* Sn2NiCu4Ag (space group Pm), (010) in-plane biaxial strain of +2%: r2SCAN electronic density of states near the Fermi level (within about 0.2 eV) 0.379 states/eV per atom, energy relative to the unstrained structure 5.083 meV atom⁻¹, direction-averaged in-plane stress σ_ip (positive for tension) 2.724 GPa
* amorphous SiO2, Se on O's site: HSE06 (remark: this method failed its lab check; a learned potential made the glass; HSE06 spreads holes too much in silica) standard deviation of the thermodynamic transition level ε(+2/+1) with respect to the VBM, over sites 0.46 eV, standard deviation of the thermodynamic transition level ε(+1/0) with respect to the VBM, over sites 0.15 eV
* Zn4CuPt (space group C2/m): PBEsol (remark: without LO-TO splitting) highest-frequency Γ mode without LO–TO splitting 221 1/cm
* MnCa2N3 (space group P-1), at a temperature of 300 K: r2SCAN lattice thermal conductivity (k_L) 4.3 W/mK, κ_L (isotopically pure) 4.3 W/mK, κ_lat (grain size 100 nm) 3.4 W/mK, thermal diffusivity α (lattice only) 1.8 mm²/s, C_V/V 2.38 MJ/(m³ K), anharmonic phonon linewidth as a percentage of phonon frequency (weighted by heat capacity) 2.1
* Co3LuB2 (space group P6/mmm): optB86b-vdW formation energy from the elements -0.56 eV per atom
* Ni2CoMgB (space group P4/mmm): LDA arithmetic mean of the Voigt and Reuss shear moduli 90.45 GPa, VRH Young's modulus 234.1 GPa, elastic stiffness constant C11 404.5 GPa, elastic stiffness constant C12 73.33 GPa, elastic stiffness constant C13 81.29 GPa, elastic stiffness constant C33 426.8 GPa
* Hf3Ga5 (space group Cmcm): r2SCAN n(Hf 5d) per atom summed over filled states 3.2, centre of gravity of the occupied Hf 5d states with respect to the Fermi energy -2.45 eV, n(Ga 4s) per atom summed over filled states 1.0, centre of gravity of the occupied Ga 4s states with respect to the Fermi energy -7.12 eV, n(Ga 4p) per atom summed over filled states 2.2, centre of gravity of the occupied Ga 4p states with respect to the Fermi energy -3.76 eV
* HfCu2Te3 (space group C2/m), -1.2% strain applied along the [100] axis: HSE06 computed lowest direct band-gap energy E_dir 0.928 eV, energy relative to the unstrained structure 1.040 meV atom⁻¹, longitudinal stress in uniaxial tension (+) or compression (−) -0.921 GPa
* CdHgF5 (space group C2/c): r2SCAN nearest-neighbour Hg–F distance 2.05 Å, nearest-neighbour Cd–F distance 2.15 Å
* Hf4AlSnC2 (space group P-6m2): r2SCAN mean net atomic charge of Hf from Bader analysis 1.60 e, mean net atomic charge of Al from Bader analysis -0.91 e, mean net atomic charge of Sn from Bader analysis -0.97 e, mean net atomic charge of C from Bader analysis -2.26 e
* Ga2TeS2 (space group I41md), F on Te's site, in the growth that favours it most: r²SCAN+rVV10 with HSE06 band edges defect formation energy at mid-gap 1.99 eV
* CuCr3P4O16 (space group Pm): r²SCAN+U (remark: may be too low, without LO-TO splitting) frequency of the highest phonon mode 1157 1/cm
* Ca3TeSe2 (space group P-3m1): r²SCAN+rVV10 bulk modulus divided by modulus of rigidity 1.47, longitudinal wave velocity 4.81 km s⁻¹, transverse sound velocity 2.87 km s⁻¹, average elastic wave velocity v_m 3.18 km s⁻¹, Debye temperature θ_D 313 K, κ_min 0.64 W/mK
* Ir2HfSi2 (space group I4/mmm): r2SCAN density of states at the Fermi energy including spin-orbit interaction 0.29 per eV per atom, E_coh with spin-orbit coupling 6.51 eV per atom
* CdZnSn2Sb4 (space group I-4): r²SCAN+rVV10 bulk modulus under hydrostatic loading 47.2 GPa
* NiCuF4 (space group P21/c), (1 0 0) slab, terminated by F over Ni, from the bulk band edges: r²SCAN+U E_vac − E_CBM 5.73 eV